Calculated properties

formula, symmetry, functional, result
CoPd2S4, Imma, DFT-r2SCAN, energy above hull 61 meV/atom; cohesive energy 3.94 eV/atom; states at Fermi level 0.46 per eV per atom; unenhanced Sommerfeld coefficient 7.56 mJ/(mol K²); density 5.67 g/cm³
Mn₄Ni₂GeSi, "P4̄m2, No. 115", DFT-r2SCAN, energy above hull 104 meV/atom; cohesive energy 4.10 eV/atom; states at Fermi level 0.44 per eV per atom; unenhanced Sommerfeld coefficient 8.32 mJ/(mol K²); density 7.28 g/cm³
Ni₂Au₂Zn₃, "C2/m, No. 12", DFT-r2SCAN, energy above hull 68 meV/atom; cohesive energy 3.09 eV/atom; states at Fermi level 0.45 per eV per atom; unenhanced Sommerfeld coefficient 7.35 mJ/(mol K²); density 12.21 g/cm³; formation energy with spin-orbit coupling -0.165 eV/atom
Eu₂AlTiO₆, "P2₁/c, No. 14", DFT-r2SCAN, energy above hull 0.0 meV/atom; cohesive energy 6.40 eV/atom; states at Fermi level 1.00 per eV per atom; unenhanced Sommerfeld coefficient 23.6 mJ/(mol K²); density 7.10 g/cm³
RbCu2CrS4, Ama2, DFT-r2SCAN, energy above hull 31 meV/atom; cohesive energy 3.75 eV/atom; states at Fermi level 0.31 per eV per atom; unenhanced Sommerfeld coefficient 5.92 mJ/(mol K²); density 3.58 g/cm³
CmTa2O7, C2/m, DFT-r2SCAN, energy above hull 86 meV/atom; cohesive energy 7.02 eV/atom; states at Fermi level 0.19 per eV per atom; unenhanced Sommerfeld coefficient 0.53 ×10⁻⁴ k_B/K per atom; density 9.82 g/cm³; net moment 6 μB per formula unit
La₂ScAu₄Al₃, "P4̄m2, No. 115", DFT-r2SCAN, energy above hull 42 meV/atom; cohesive energy 4.44 eV/atom; states at Fermi level 0.60 per eV per atom; unenhanced Sommerfeld coefficient 14.1 mJ/(mol K²); density 9.11 g/cm³; formation energy with spin-orbit coupling -0.837 eV/atom
Cs₂PaW₃O₁₂, "R3̄m, No. 166", DFT-r2SCAN, energy above hull 24 meV/atom; cohesive energy 6.30 eV/atom; states at Fermi level 0.37 per eV per atom; unenhanced Sommerfeld coefficient 15.8 mJ/(mol K²); density 6.95 g/cm³; formation energy with spin-orbit coupling -2.647 eV/atom